First-principles data

ScSe2 (space group C2/m) by DFT-r2SCAN => square root of the per-axis mean-square displacement (MSD) of Sc at 298 K 0.100 Å, square root of the per-axis mean-square displacement (MSD) of Se at 298 K 0.103 Å
PSe (space group C2/m, No. 12), T = 600 K by r²SCAN+rVV10 => lattice thermal conductivity κL in the a direction 0.41 W/m·K, κ_lat (b axis) 5.6 W/m·K, κL along c 0.47 W/m·K
AlCr2TiC2 (space group P6_3/mmc, No. 194), P = 5 GPa by DFT-PBEsol => magnetic moment 0.12 Bohr magnetons per atom
Ni4TiSc2Ge4 (space group Immm, No. 71) by DFT-r2SCAN => bulk resistivity times mean free path along the axis where the product is largest 25.7 ×10⁻¹⁶ Ω m², current spin polarisation P 5 %
SnCaO2S (space group P4mm, No. 99), T = 300 K by DFT-r2SCAN => median mean free path of heat-carrying phonons 48 nm, median group speed of heat-conducting phonon modes 3.1 km s⁻¹, thermal-conductivity-weighted median phonon lifetime 13 ps
ZrLi2Rb2Te4 (space group C222, No. 21) by r²SCAN+rVV10 => ratio of bulk to shear moduli (K/G) 1.72, longitudinal elastic wave velocity (vl) 2.62 km s⁻¹, transverse sound velocity 1.50 km s⁻¹, mean sound speed 1.66 km s⁻¹, θ_Debye 151 K, κph,min 0.29 W/m·K
AlAu4Cu3 (space group I4/mmm, No. 139) by DFT-r2SCAN => interband imaginary permittivity ε″ at 0.5 eV 65, interband imaginary permittivity ε″ at 0.75 eV 29, interband imaginary permittivity ε″ at 1 eV 10, interband imaginary permittivity ε″ at 1.25 eV 5.1, interband imaginary permittivity ε″ at 1.5 eV 3.0, interband imaginary permittivity ε″ at 2 eV 3.3
MoW(010) (space group Cmme, No. 67), 8.9 Å thick film by DFT-r2SCAN => surface energy 3.25 J m⁻²